Simulation summary

| compound | symmetry | theory | remark | ΔE_f [eV per atom] |
|---|---|---|---|---|
| ordered Cd0.4Zn0.6S0.8Se0.2 | Imm2, #44 | r2SCAN+rVV10 | doubtful: it includes the strain energy of another functional's geometry | -0.9 |